Computed values

When BAlPSb (space group Pmm2) is calculated with r²SCAN, the unit cell volume (4 atoms) is 75.53 Å³.
We ran vdW-DF3-opt1 on NbWMoS6 (space group P3m1) and found that its unit-cell volume (9 atoms) is 161.4 Å³.
We ran GGA-PBEsol on NiSiO3 (space group R-3) and found that its cell volume (hexagonal axes) is 260.1 Å³, its number of formula units Z is 6 and its volume per atom is 8.670 Å³.
We ran MACE-MPA-0 (machine-learned potential) on Ba2AgO6I (space group Fm-3m) and found that its cell volume V (40 atoms) is 636.6 Å³.